Computed values

We ran r²SCAN+rVV10+SOC on NaScOsH6 [F-43m] and found that its volume of the conventional unit cell (36 atoms) is 306.2 Å³ and its volume per atom is 8.506 Å³.
We ran r²SCAN on CuGaSi2 [Cmmm] and found that its unit cell volume (Z = 40) is 2752 Å³.
We ran r²SCAN on Sc2MgHf2 [P-3m1] and found that its cell volume V (5 atoms) is 117.3 Å³.
When GdN [Fm-3m] is calculated with r²SCAN, the unit cell volume is 123.0 Å³, the number of atoms in the cell is 8 and the volume per atom is 15.37 Å³.
When GeSi3O8 [P3m1] is calculated with rigid-ion Morse (force field), the unit cell volume (12 atoms) is 215.2 Å³.
When PbCd5S2Se4 [Cm] is calculated with GGA-PBEsol, the cell volume is 683.5 Å³ and the number of formula units Z is 2.
When tantalum(II) oxide [P4/nmm] is calculated with optPBE-vdW, the unit-cell volume is 47.08 Å³, the number of formula units Z is 2 and the volume per atom is 11.77 Å³.
When WNF [Pbam] is calculated with r²SCAN, the cell volume (Z = 4) is 158.4 Å³.